Simulation summary

crystal, symmetry, theory, net magnetic moment [μB per atom]
monoclinic Rb-Fe-Al compound Rb2FeAl3, C2/m, DFT (r2SCAN), 0.00
monoclinic potassium neptunium chloride (K3NpCl6), P21/c, r²SCAN+U, 0.40
tetragonal Rh-Pt-Au compound Rh2Pt9Au, P4/mmm, DFT (r2SCAN), 0.55
tetragonal Ag2BeSiTe4, I-4, r²SCAN+rVV10, 0.00
monoclinic barium calcium manganese fluoride (BaCaMnF7), P21/c, r²SCAN+U, 0.00
Co3PtN, Pm-3m, M06-SX, 1.23
Sc3Mg2AlB12, P6/mmm, DFT (r2SCAN), 0.00
orthorhombic platinum palladium silicide (Pt2PdSi), Cmcm, DFT (r2SCAN), 0.00